Calculations on TlCoCrF6 [#8] with r2SCAN+U yield a m*_DOS (electrons) of 4.1 m_0, an electron effective density of states (Nc) at 300 K of 2.1e+20 per cm³, a gap to the next-higher conduction band in the same spin channel of 0.56 eV, an absolute energy difference between the majority- and minority-spin conduction band edges of 1.05 eV, an effective mass (holes) of 20 m_0 and an effective hole mass for density of states calculations of 13 m_0.
Calculations on SrNiP2O7 [#14] (T = 300 K) with r2SCAN+U yield an a-axis lattice thermal conductivity of 2.8 W m-1 K-1, a κ_lat (b axis) of 2.7 W m-1 K-1 and a κ_ph ∥ c of 2.4 W m-1 K-1.
With r2SCAN, we obtain for Ir2CrGe [#139] a V_zz(Cr) of -1.63 ×10²¹ V/m², an asymmetry parameter η of the Cr EFG tensor of 0.00, a magnitude of the Cr quadrupole coupling constant of 5.92 MHz, a position of the highest-frequency peak in the chromium NQR spectrum of 2.96 MHz, a V_zz(Ge) of 1.06 ×10²¹ V/m² and an asymmetry parameter η of the Ge EFG tensor of 0.00.
Calculations on La2RhZnC [#123] with HSE12+SOC yield an atomic volume of 22.2 Å3/atom.
Calculations on orthorhombic NiSi(111) grown on cubic ZrO2(111) with r2SCAN+rVV10 (remark: this method failed a lab check: work of separation) yield a W_sep of 1.43 J m⁻².
Calculations on Al5As3Se3 [#25] with r2SCAN shifted to the HSE06 gap yield a calculated excess of the optical onset over the energy gap of 1.05 eV, a direct absorption onset at α = 10 μm⁻¹ of 3.89 eV, a direct absorption coefficient at 589 nm of 0.0086 per μm and a maximum theoretical PV efficiency for a 0.5-micrometer-thick absorber (direct absorption only) of 3.9 %.
With r2SCAN+rVV10, we obtain for SrPb2SnTe4 [#166] a crystallographic density D_x of 6.82 g/cc, a signed distance to the hull of all other phases (positive above) of 22 meV atom⁻¹ and an E_coh of 3.51 eV/atom.
Calculations on Ti4MnFe [#123] with r2SCAN + SOC yield a spin magnetization of 0.29 T.
Calculations on cubic double perovskite Sr2CdWO6 [Fm-3m] with r2SCAN yield a bulk modulus B of 141 GPa.
Calculations on Rb3Cu2PdBr9 [P-3m1] with r2SCAN+rVV10 yield a calculated VBM–CBM gap of 0.00 eV.
With r2SCAN, we obtain for MgPd2Pt [#123] (remark: metallic, and in good metals electrons carry most of the heat) a κ_el at 300 K from the Wiedemann–Franz relation of 64 W m-1 K-1, a Pugh's ratio B/G of 3.29, a speed of longitudinal sound waves of 4.39 km/s, a v_t of 2.04 km/s, a mean acoustic wave velocity of 2.30 km/s, a Debye temperature of 277 K and a glass limit of κ_lat of 0.77 W m-1 K-1.
With r2SCAN+rVV10, we obtain for Na2YGaI6 [#146] a convex hull distance ΔE_hull of 54 meV atom⁻¹, an E_coh of 3.10 eV/atom, a crystallographic density D_x of 4.19 g/cc and an E_form (SOC) of -1.250 eV/atom.